Calculated properties

HSE06 predicts that ordered Mg$_{0.7}$Zn$_{0.3}$O (P-6m2, No. 187) has a cell volume V of 222.2 Å³ and a number of atoms in the cell of 20.